DFT results

SiSe2 in I-42d, +3.6% biaxial strain in the (001) plane by PET-OMat-S (machine-learned potential) -> mean lattice thermal conductivity at 300 K 6.631 W/(m K), lattice thermal conductivity across the c axis at 300 K 6.811 W/(m K), lattice thermal conductivity along the c axis at 300 K 6.273 W/(m K), mean lattice thermal conductivity at 300 K with a single isotope of each element 6.904 W/(m K)